Simulation summary

We ran r²SCAN on N1 O1 P1 Th2 (space group No. 156) (at a temperature of 300 K) and found that its frequency at 50% cumulative lattice thermal conductivity for 100 nm grains is 81 1/cm and its frequency at 90% cumulative lattice thermal conductivity for 100 nm grains is 157 1/cm.

When Y2CoP (yttrium cobalt phosphide) (space group No. 38) is calculated with r²SCAN, the Fermi-level DOS projected onto Y 4d orbitals (per eV per Y atom) is 0.55, the Fermi-level DOS projected onto Co 3d orbitals (per eV per Co atom) is 0.53 and the Fermi-level DOS projected onto P 3p orbitals (per eV per P atom) is 0.074.

When Yb2FeS4 thiospinel is calculated with r²SCAN, the wavelength of the reflectance dip is 390 nm and the reflectivity at the dip wavelength is 19 %.

We ran r²SCAN on CrB-type PrNi (010) (Pr termination above Ni) and found that its mean in-plane tensile surface stress is 1.4 N/m.

We ran r²SCAN+rVV10 on Mg1 O6 Sb1 Ta1 (space group No. 102) and found that its density ρ is 6.92 g/cm3, its formation energy with respect to competing phases is 16 meV/atom and its E_coh is 5.93 eV atom⁻¹.

When a dilute Al solute in PbOsO3 (space group Fd-3m) is calculated with r²SCAN (remark: it replaces Os; with a chemical potential of 0.0 eV for the replaced atom), the E_sol relative to the pure solute element is -5.81 eV.

When La4 O2 P3 Sr2 (space group No. 139) is calculated with r²SCAN+rVV10, the wavelength of the reflectance dip is 570 nm and the reflectivity at the dip wavelength is 22 %.

When FrCuPuS3 (francium copper plutonium sulfide) (space group No. 63) is calculated with r²SCAN+rVV10, the theoretical smallest direct band-gap energy Eg,dir is 0.48 eV and the theoretical fundamental gap including spin–orbit effects is 0.23 eV.

When intermetallic La3Ni2IrZn3 (space group No. 189) is calculated with r²SCAN, the resistivity–mean free path product along the worst axis is 20.9 ×10⁻¹⁶ Ω m².

We ran r²SCAN on BaAlGe (barium aluminum germanide) (space group No. 187) and found that its energy liberated by reaction with solid Al is 0.11 eV per Al atom and its relative mass increase Δm/m0 for the first Al uptake step is 22.8 %.

We ran r²SCAN + SOC on Y2CoPt3Si4 (space group P-4m2) and found that its magnetocrystalline anisotropy constant is 0.76 MJ/m³ and its MCA energy is 0.79 meV per magnetic atom.

We ran r²SCAN on ordered Mg0.5Hg0.5SiAs2 (space group No. 82) and found that its Hg 5d electron count per atom (filled states) is 9.9, its occupied Hg 5d band centre relative to the VBM is -6.78 eV, its Si 3p electron count per atom (filled states) is 2.4, its As 4s electron count per atom (filled states) is 1.6, its occupied As 4s band centre relative to the VBM is -10.76 eV and its As 4p electron count per atom (filled states) is 4.0.

When intermetallic Co8NiCu6 (space group No. 156) is calculated with r²SCAN (remark: the magnetic order is undecided), the net magnetization is 1.0 μB per atom.

We ran r²SCAN on Ti5NbO12 (titanium niobium oxide) (space group No. 12) and found that its local magnetic moment on Nb is 0.09 μB.

We ran r²SCAN+rVV10 on the KN3(112)/tetragonal BaTiO3(100) interface and found that its separation work is 0.84 J/m2, its smallest cross-interface atomic separation is 2.18 Å and its interfacial dipole energy is -1.31 eV.

We ran r²SCAN+rVV10 on BiMnIn2S6 (bismuth manganese indium sulfide) (space group No. 11) and found that its elastic constant C44 is 24.7 GPa, its elastic constant C55 is 13.3 GPa, its elastic constant C66 is 12.4 GPa, its elastic constant C15 is 6.0 GPa, its elastic constant C25 is -2.4 GPa and its elastic constant C35 is -5.2 GPa.